Task: estimate the PBEsol result for Sr$_{3}$Ca$_{3}$GeO$_{8}$ in No. 12 (+3% biaxial strain parallel to (001)).
Answer: lowest optical phonon at the zone centre (negative if imaginary) 57.66 cm⁻¹, mean electronic relative permittivity 3.710 and long-wavelength refractive index (mean over directions) 1.926

Q: What does PET-MAD-S 1.6 (machine-learned potential) give for PdAl2 in Fm-3m (+2.4% biaxial strain in the (001) plane)?
A: The lowest optical phonon at the zone centre (negative if imaginary) is 221.4 cm⁻¹.